| formula | space group | functional | result |
|---|---|---|---|
| Ca2HgO2Br2 | C2/m | r²SCAN | unit cell volume 298.8 Å³; number of atoms in the cell 14 |
| orthorhombic K₂Mn₃S₄ | C222 | PBE | unit cell volume (18 atoms) 408.6 Å³ |
| trigonal ordered GaSe₀.₇₅S₀.₂₅ | P3m1 | PBE+D3 | unit cell volume (8 atoms) 197.4 Å³ |
| orthorhombic ordered Hf₀.₂₅Zr₀.₇₅O₂ | Pmm2 | PET-OMat-S (machine-learned potential) | unit cell volume 137.7 Å³; number of atoms in the cell 12 |
| orthorhombic Pb₂ScTaS₆ | Pmma | PET-OMAD-S (machine-learned potential) | unit cell volume (Z = 2) 443.0 Å³ |
| hexagonal CaCdOSe | P6₃mc | MS1 | unit cell volume (8 atoms) 171.9 Å³ |
| Mo4TiSTe9 | Cm | rVV10 | unit cell volume (Z = 2) 786.0 Å³ |
| Ba3SrB8O16 | P2/c | r2SCAN+rVV10 | unit cell volume 747.0 Å³; number of formula units Z 2 |